non-crystalline SiO<sub>2</sub>-MgO (molar ratio 53:47); r2SCAN+rVV10 (remark: a learned potential made the glass; this method failed its lab check; its conductivities tend to be low); Allen-Feldman thermal conductivity (600 K): 1.27 W/(m K)
CaY2Ge4O12 (space group Cmme); r2SCAN (remark: without LO-TO splitting); top optical phonon: 851 cm⁻¹
BiRhTe (space group P213), temperature: 600, bands: hse06, doping: 19; Boltzmann transport at a constant relaxation time (r2SCAN's bands fitted to HSE06's, with spin-orbit coupling); Seebeck coefficient with 10¹⁹ holes per cm³ at 600 K from the bands alone: 291 μV/K; conductivity mass with 10¹⁹ holes per cm³ at 600 K: 0.37 mₑ; complexity factor with 10¹⁹ holes per cm³ at 600 K: 6.9; peak power factor with holes at 600 K for 10 fs: 57.9 μW/(cm K²); peak power factor with holes at 600 K for 10 fs along the best axis: 57.9 μW/(cm K²); ratio of the best axis's peak power factor with holes at 600 K to the worst axis's at that doping: 1.0
Sr<sub>2</sub>AgAuO<sub>4</sub> (space group C2/m); r2SCAN; energy above hull: 22 meV/atom; cohesive energy: 4.35 eV/atom; density: 7.23 g/cm³; formation energy with spin-orbit coupling: -1.708 eV/atom
SrPt<sub>2</sub>P<sub>3</sub> (space group P2<sub>1</sub>/c); r2SCAN; mean Bader charge (Sr): 1.53 e; mean Bader charge (Pt): -0.48 e; mean Bader charge (P): -0.19 e
C28H24N6 (space group P-1); r2SCAN with spin–orbit coupling; valence spin splitting: 0.00 meV; valence spin splitting coefficient α: 0.00 eV Å; conduction spin splitting: 0.00 meV; conduction spin splitting coefficient α: 0.00 eV Å
K<sub>2</sub>LuGaO<sub>4</sub> (space group P2/m); PBEsol; shear modulus (Hill average): 55.18 GPa; Young's modulus (Hill average): 140.3 GPa; Poisson's ratio (Hill average): 0.272; longitudinal speed of sound in a polycrystal: 5.458 km/s; transverse speed of sound in a polycrystal: 3.055 km/s
zircon-type HfSiO<sub>4</sub>, diffusion of interstitial Au, singly negative; RPA+ on HSE06's orbitals (remark: this method missed its lab check); migration barrier (along [0 0 1]): 0.42 eV
Zr<sub>3</sub>ON (space group R-3); phonons alone in r2SCAN, at 300 K; mean free path of electrons at 300 K in r2SCAN, with any correction for spin-orbit coupling: 2.5 nm; phonon-limited resistivity at 300 K: 78.99 μΩ cm
AuIn<sub>5</sub>S<sub>8</sub> (space group F-43m); r2SCAN; vibrational free energy (50 K): 33 meV/atom; vibrational free energy (100 K): 28 meV/atom; vibrational free energy (200 K): 8 meV/atom; vibrational free energy (298 K): -23 meV/atom; vibrational free energy (600 K): -160 meV/atom; vibrational free energy (1000 K): -400 meV/atom
ordered Mg<sub>0.5</sub>Zn<sub>2.5</sub>Ag<sub>2</sub> (space group P4/mmm); r2SCAN; mean Bader basin volume (Mg): 6.1 Å³; mean Bader basin volume (Ag): 18.2 Å³; mean Bader basin volume (Zn): 15.8 Å³
DyBi<sub>2</sub>O<sub>4</sub>Cl (space group P4/mmm), p-type transport; HSE06; Seebeck coefficient at 600 K (doping 1e+18 per cm³): 667 μV/K; Seebeck coefficient at 600 K (doping 1e+19 per cm³): 469 μV/K; Seebeck coefficient at 600 K (doping 1e+20 per cm³): 277 μV/K; Seebeck coefficient at 600 K (doping 1e+21 per cm³): 124 μV/K
TiVO<sub>4</sub> (space group C2/m), (001) slab, 18.5 Å thick film; r2SCAN; surface energy: 0.79 J/m²
Y2RhGe (space group P21/m); r2SCAN; electrons per atom (filled shells, Ge 4p): 3.1; band centre from the Fermi level (filled shells, Ge 4p): -2.32 eV
Nb<sub>3</sub>Si<sub>2</sub> (space group P4/mbm); r2SCAN (remark: metallic, and in good metals electrons carry most of the heat); electronic thermal conductivity by Wiedemann Franz at 300 K: 16 W/(m K); bulk over shear modulus: 1.67; longitudinal sound speed: 7.23 km/s; transverse sound speed: 4.17 km/s; mean sound speed: 4.63 km/s; Debye temperature: 549 K; minimum lattice thermal conductivity: 1.4 W/(m K)
Ga<sub>2</sub>GeSe (space group I-42d); PBEsol; hole mass (harmonic mean over directions): 0.065 m_e; shear modulus (Hill average): 32.14 GPa; Young's modulus (Hill average): 81.24 GPa; elastic constant C11: 85.36 GPa; elastic constant C12: 44.91 GPa
GaN (space group P42/mnm); r2SCAN; electron Frohlich coupling: 0.470; electron polaron binding: 42 meV; electron polaron mass: 0.21 m_e; hole Frohlich coupling: 1.52; hole polaron binding: 139 meV; hole polaron mass: 2.6 m_e
SrMn<sub>4</sub>Sb<sub>12</sub> (space group Im-3); r2SCAN; field gradient Vzz (Sr): 1.15 ×10²¹ V/m²; field gradient's asymmetry (Sr): 0.78; quadrupole coupling size (Sr): 8.49 MHz; highest NQR line (Sr): 1.34 MHz; field gradient Vzz (Mn): -0.35 ×10²¹ V/m²; field gradient's asymmetry (Mn): 0.90
a-Co<sub>76</sub>Cr<sub>12</sub>P<sub>12</sub>; r2SCAN (remark: a learned potential made the glass); density: 8.08 g/cm³
Na<sub>3</sub>Np<sub>3</sub>PuS<sub>8</sub> (space group R-3m); r2SCAN; spin polarisation of current: 100 %
Ca3InN3 (space group Cmcm); r2SCAN; rms displacement along one axis at 0 K (Ca): 0.048 Å; rms displacement along one axis at 0 K (In): 0.037 Å; rms displacement along one axis at 0 K (N): 0.061 Å
Sc<sub>2</sub>As (space group P-62m); r2SCAN; colour CIELAB (L*): 70; colour CIELAB (a*): 9; colour CIELAB (b*): 9; colour CIELAB (C*): 13
KGdBeSe<sub>3</sub> (space group Cmcm); r2SCAN+rVV10; electron density of states mass: 0.82 m_e; effective density of conduction states at 300 K: 1.9e+19 per cm³; distance to the next conduction band of its spin: 0.11 eV; hole mass: 0.77 m_e; hole density of states mass: 2.0 m_e; effective density of valence states at 300 K: 6.9e+19 per cm³
Cr(PO4)F (space group P-1); r2SCAN+U; magnetisation: 0.29 T
Ag<sub>2</sub>PdF<sub>5</sub> (space group C2/c); HSE06; sizes of the largest moments within atomic spheres (Pd): 0.59 μB
ZrOSe (space group P4/nmm); r2SCAN+rVV10; bulk modulus: 156 GPa
Ba<sub>3</sub>RhCu (space group P2<sub>1</sub>/m); r2SCAN; states at the Fermi level per eV per atom of its element (Ba 5d): 0.40; states at the Fermi level per eV per atom of its element (Rh 4d): 0.23; states at the Fermi level per eV per atom of its element (Cu 3d): 0.041
VNi<sub>9</sub>Zn<sub>2</sub> (space group P4/mmm); r2SCAN; reflectance (450 nm): 67 %; reflectance (550 nm): 70 %; reflectance (633 nm): 71 %; reflectance (650 nm): 72 %
Au<sub>2</sub>SbTe (space group R-3m); r2SCAN; wavelength (dip in reflectance): 520 nm; reflectance (dip in reflectance): 67 %
TcBr4 (space group P2/c); r2SCAN+rVV10 shifted to the HSE06 gap; calculated onset above band gap: 0.05 eV; onset of direct absorption at 10 per μm: 2.50 eV; direct absorption at 589 nm: 0.00 per μm; efficiency of an ideal solar cell 0.5 μm thick by direct absorption: 15.2 %
Mn<sub>2</sub>Pt<sub>9</sub>Sb (space group P4/mmm); r2SCAN; energy of formation: -0.41 eV per atom
Ba<sub>2</sub>NiSbO<sub>6</sub> (space group Fm-3m); HSE06; calculated band gap: 0.00 eV